compound  symmetry  method  result
Ni2ZrIn  Pmma  r2SCAN  occupation n_5p per In atom 2.4; centre of gravity of the occupied In 5p states with respect to the Fermi energy -3.21 eV
Sc4GeTe2S  P2/m  r2SCAN  occupation n_3d per Sc atom 1.9; centre of gravity of the occupied Sc 3d states with respect to the Fermi energy -2.78 eV; occupation n_4s per Ge atom 1.4; centre of gravity of the occupied Ge 4s states with respect to the Fermi energy -8.84 eV; occupation n_4p per Ge atom 3.4; centre of gravity of the occupied Ge 4p states with respect to the Fermi energy -2.30 eV
BaTa(BF4)F6  P2/c  r2SCAN  occupation n_2p per F atom 5.6; fluorine 2p band centre (filled states only, valence band top at zero) -1.63 eV
ZrNiGa5  P4/mmm  r2SCAN  occupation n_4p per Ga atom 2.1; centre of gravity of the occupied Ga 4p states with respect to the Fermi energy -4.35 eV
BaMgAgSb2  I-4m2  r2SCAN+rVV10  occupation n_5p per Ba atom 6.0; centre of gravity of the occupied Ba 5p states with respect to the Fermi energy -13.89 eV; occupation n_4d per Ag atom 9.9; centre of gravity of the occupied Ag 4d states with respect to the Fermi energy -4.79 eV; occupation n_5s per Sb atom 1.8; centre of gravity of the occupied Sb 5s states with respect to the Fermi energy -9.24 eV
CsAg2PS4  I222  r2SCAN+rVV10  occupation n_5p per Cs atom 6.0; cesium 5p band centre (filled states only, valence band top at zero) -8.05 eV; occupation n_4d per Ag atom 9.8; silver 4d band centre (filled states only, valence band top at zero) -3.75 eV; occupation n_3p per P atom 2.8; occupation n_3p per S atom 4.7
KCrVBr6  P-31c  r2SCAN+U+rVV10  occupation n_3p per K atom 6.0; potassium 3p band centre (filled states only, valence band top at zero) -13.36 eV; occupation n_3d per Cr atom 4.5; chromium 3d band centre (filled states only, valence band top at zero) -3.31 eV; occupation n_3d per V atom 3.6; vanadium 3d band centre (filled states only, valence band top at zero) -0.81 eV
CaCeAg2Cl8  P2/m  r2SCAN+rVV10  occupation n_4d per Ag atom 9.9; silver 4d band centre (filled states only, valence band top at zero) -1.91 eV; occupation n_5d per Ce atom 1.9; occupation n_4f per Ce atom 1.0; cerium 4f band centre (filled states only, valence band top at zero) -1.81 eV; occupation n_3p per Cl atom 5.5
K4Cu3Br10  I4/mmm  r2SCAN+U+rVV10  occupation n_3p per K atom 6.0; centre of gravity of the occupied K 3p states with respect to the Fermi energy -12.56 eV; occupation n_3d per Cu atom 9.6; centre of gravity of the occupied Cu 3d states with respect to the Fermi energy -3.07 eV; occupation n_4p per Br atom 5.5; centre of gravity of the occupied Br 4p states with respect to the Fermi energy -1.97 eV
Sr4As2N  I4/mmm  r2SCAN+rVV10  occupation n_4s per As atom 1.8; centre of gravity of the occupied As 4s states with respect to the Fermi energy -8.92 eV; occupation n_4p per As atom 4.8; centre of gravity of the occupied As 4p states with respect to the Fermi energy -0.78 eV; occupation n_2p per N atom 4.6; centre of gravity of the occupied N 2p states with respect to the Fermi energy -1.32 eV
Y6Bi2Sb3Te  C2/m  r2SCAN+rVV10  occupation n_4d per Y atom 2.0; occupation n_6s per Bi atom 1.6; centre of gravity of the occupied Bi 6s states with respect to the Fermi energy -11.18 eV; occupation n_6p per Bi atom 3.9; centre of gravity of the occupied Bi 6p states with respect to the Fermi energy -2.56 eV; occupation n_5s per Sb atom 1.5
Ba5V5O14  P1  r2SCAN+U  occupation n_5p per Ba atom 5.9; centre of gravity of the occupied Ba 5p states with respect to the Fermi energy -12.77 eV; occupation n_3d per V atom 3.1; centre of gravity of the occupied V 3d states with respect to the Fermi energy -3.81 eV; occupation n_2p per O atom 5.0; centre of gravity of the occupied O 2p states with respect to the Fermi energy -4.38 eV